formula, space group, functional, remark, formation energy [eV per atom], lab value
tetragonal DyNbO4, -, r²SCAN, -, -3.48, -
orthorhombic N4TaY3, "Cmmm, no. 65", r²SCAN, -, -1.74, -
monoclinic BiO12P3Pb3, "Cc, no. 9", SCAN, -, -2.04, -
BeZnS2, Cm, GGA-PBEsol, -, -0.95, -
orthorhombic AlAs2Ga4Sb3, "Imm2, no. 44", r2SCAN+D4, doubtful: it includes the strain energy of another functional's geometry, -0.28, -
trigonal Al3CoCu, "P3m1, no. 156", r²SCAN, -, -0.38, -
trigonal MoSe7TeW3, "P3m1, no. 156", rev-vdW-DF2, -, -0.49, -
CaCu2O3, Cmmm, DFT-LDA, doubtful: it includes the strain energy of another functional's geometry, -1.59, -
LiN3, I4/mcm, PET-MAD-S 1.6 (machine-learned potential), -, -0.09, LiN3 (C2/m): formation enthalpy 2.6 kcal/mol (298 K)
orthorhombic Ag5Pt, "Cmmm, no. 65", vdW-DF-cx, -, 0.00, -
hexagonal Cs2NaP, "P63/mmc, no. 194", DFT-LDA, doubtful: it relaxed to a cell whose proportions differ from the given one's by over 8%, -0.33, -
rhombohedral Bi3LuO6, "R-3, no. 148", HSE, -, -1.69, -